Simulation summary

crystal & space group & theory & result \\
\hline
Pd5Sn2 & Ibam & r²SCAN & energy above hull 16 meV/atom; cohesive energy 4.36 eV/atom; states at Fermi level 0.41 per eV per atom; unenhanced Sommerfeld coefficient 6.79 mJ/(mol K²); density 10.88 g/cm³; formation energy with spin-orbit coupling -0.489 eV/atom \\
ScMgSn & P4/nmm & r²SCAN & energy above hull 80 meV/atom; cohesive energy 3.45 eV/atom; states at Fermi level 0.52 per eV per atom; unenhanced Sommerfeld coefficient 3.66 mJ/(mol K²); density 4.52 g/cm³; formation energy with spin-orbit coupling -0.452 eV/atom \\
Sc3CuGa2 & P4/mmm & r²SCAN & energy above hull 46 meV/atom; cohesive energy 4.14 eV/atom; states at Fermi level 0.52 per eV per atom; unenhanced Sommerfeld coefficient 7.38 mJ/(mol K²); density 5.16 g/cm³ \\
Sc3ZrC2Se2 & P3m1 & r²SCAN & energy above hull 29 meV/atom; cohesive energy 6.14 eV/atom; states at Fermi level 0.31 per eV per atom; unenhanced Sommerfeld coefficient 5.76 mJ/(mol K²); density 5.17 g/cm³ \\
La2MgP2 & P4/mbm & r²SCAN & energy above hull 123 meV/atom; cohesive energy 4.60 eV/atom; states at Fermi level 0.12 per eV per atom; unenhanced Sommerfeld coefficient 1.45 mJ/(mol K²); density 4.95 g/cm³ \\
Zr3Rh4As4 & Pm & r²SCAN & energy above hull 89 meV/atom; cohesive energy 5.54 eV/atom; states at Fermi level 0.64 per eV per atom; unenhanced Sommerfeld coefficient 16.5 mJ/(mol K²); density 8.48 g/cm³ \\
La4N & Pm-3m & r2SCAN+rVV10 & energy above hull 79 meV/atom; cohesive energy 4.91 eV/atom; states at Fermi level 0.83 per eV per atom; unenhanced Sommerfeld coefficient 9.85 mJ/(mol K²); density 6.65 g/cm³ \\
EuRhIn & Pnma & r²SCAN & energy above hull 0.0 meV/atom; cohesive energy 3.99 eV/atom; states at Fermi level 0.80 per eV per atom; unenhanced Sommerfeld coefficient 5.67 mJ/(mol K²); density 9.08 g/cm³ \\
Rb5AuO & C2/c & r²SCAN & energy above hull 27 meV/atom; cohesive energy 1.97 eV/atom; states at Fermi level 0.38 per eV per atom; unenhanced Sommerfeld coefficient 6.37 mJ/(mol K²); density 3.16 g/cm³; formation energy with spin-orbit coupling -0.525 eV/atom \\
CaYSc2 & P4mm & r²SCAN & energy above hull 105 meV/atom; cohesive energy 3.46 eV/atom; states at Fermi level 0.44 per eV per atom; unenhanced Sommerfeld coefficient 4.16 mJ/(mol K²); density 2.91 g/cm³ \\
VCrCoGa & F-43m & r²SCAN & energy above hull 130 meV/atom; cohesive energy 4.04 eV/atom; states at Fermi level 1.01 per eV per atom; unenhanced Sommerfeld coefficient 9.48 mJ/(mol K²); density 7.76 g/cm³ \\
CoRhP & F-43m & r²SCAN & energy above hull 54 meV/atom; cohesive energy 5.11 eV/atom; states at Fermi level 0.39 per eV per atom; unenhanced Sommerfeld coefficient 2.76 mJ/(mol K²); density 8.47 g/cm³ \\
LaMg3Zn3 & P63/m & r²SCAN & energy above hull 94 meV/atom; cohesive energy 2.08 eV/atom; states at Fermi level 0.56 per eV per atom; unenhanced Sommerfeld coefficient 9.24 mJ/(mol K²); density 4.49 g/cm³ \\
Rb2NaCaF6 & Fm-3m & r²SCAN & energy above hull 85 meV/atom; cohesive energy 3.97 eV/atom; states at Fermi level 1.12 per eV per atom; unenhanced Sommerfeld coefficient 26.4 mJ/(mol K²); density 3.33 g/cm³ \\
La2Co2In & Cmmm & r²SCAN & energy above hull 61 meV/atom; cohesive energy 4.19 eV/atom; states at Fermi level 0.47 per eV per atom; unenhanced Sommerfeld coefficient 5.60 mJ/(mol K²); density 7.05 g/cm³ \\
LaY2In2 & P-1 & r²SCAN & energy above hull 112 meV/atom; cohesive energy 3.87 eV/atom; states at Fermi level 0.57 per eV per atom; unenhanced Sommerfeld coefficient 6.75 mJ/(mol K²); density 6.01 g/cm³ \\